cubic ZrNi3 (Pm-3m) | PBEsol | volume of the conventional unit cell (4 atoms) 50.49 Å³
monoclinic Rb6InP3S14 (C2/c) | r2SCAN+rVV10 | volume of the conventional unit cell (Z = 4) 2651 Å³ | volume per atom 27.61 Å³
cubic CsRbMg2Cl6 (Fm-3m) | PBEsol | volume of the conventional unit cell 1002 Å³ | number of atoms in the cell 40
tetragonal Ti8Ir (I4/mmm) | PET-OMat-S (machine-learned potential) | volume of the conventional unit cell (18 atoms) 297.6 Å³
monoclinic NiMn2Se4 (C2/m) | r2SCAN+rVV10 | volume of the conventional unit cell 269.4 Å³ | number of atoms in the cell 14 | volume per atom 19.24 Å³
WRe3S4Te4 (P3m1) | rVV10 | volume of the conventional unit cell 262.9 Å³ | number of atoms in the cell 12 | volume per atom 21.90 Å³
tetragonal NaHf4Ru3Au2 (P4/mmm) | r2SCAN | volume of the conventional unit cell 182.4 Å³ | number of formula units Z 1 | volume per atom 18.24 Å³
tetragonal SrWS4 (I4_1/a) | PET-OMAD-S (machine-learned potential) | volume of the conventional unit cell (24 atoms) 601.6 Å³
tetragonal Y2SnAlC (P4/mmm) | PBEsol | volume of the conventional unit cell 98.62 Å³ | number of atoms in the cell 5
tetragonal Li3VO4 (I-42m) | PBEsol | volume of the conventional unit cell (Z = 2) 167.8 Å³
monoclinic Ga2Ge2O7 (C2/c) | PBEsol | volume of the conventional unit cell (44 atoms) 531.5 Å³
trigonal Nb3WC2N2 (P3m1) | WC | volume of the conventional unit cell (8 atoms) 84.07 Å³ | volume per atom 10.51 Å³
3R-CuAlO2 | PBE | volume of the conventional unit cell (hexagonal axes) 123.0 Å³ | number of formula units Z 3
orthorhombic Ta2TiVC4 (Pmmm) | PBEsol | volume of the conventional unit cell (8 atoms) 82.20 Å³ | volume per atom 10.27 Å³
rhombohedral Cd2HgZnS4 (R3m) | vdW-DF-C09 | volume of the conventional unit cell (hexagonal axes) 572.9 Å³ | number of atoms in the cell 24
hexagonal Cu5Si2 (P6_3cm) | r2SCAN | volume of the conventional unit cell (Z = 6) 507.8 Å³